| formula | space group | system | method | electron work function [eV] |
|---|---|---|---|---|
| Hf4ZrN6(131) slab | C2/m | - | DFT (r2SCAN) | 2.53 |
| Rh2GeSb(011) slab | Pmc21 | Ge termination above Rh2Ge | DFT (r2SCAN) | 4.79 |
| RuPt5 | P4/mmm | (203) surface | DFT (r2SCAN) | 5.25 |
| Ba2Pt6SiAs | R-3m | (11-20) surface, 13.4 Å film | rev-vdW-DF2 | 4.46 |
| Ta4Mo | - | thin (001)-oriented layer, about 8 Å thick ({100} on the underlying cubic axes) | DFT (r2SCAN) | 4.04 |
| MgPdSn | F-43m | (110) surface | DFT (r2SCAN) | 4.17 |
| fluorite-type PtAl2(311) slab | Fm-3m | 7.1 Å film | DFT (r2SCAN) | 4.51 |
| Ba3Ga2Al3(10-11) slab | P63/mmc | a half layer of Ba termination above Ba and Al | DFT (r2SCAN) | 2.30 |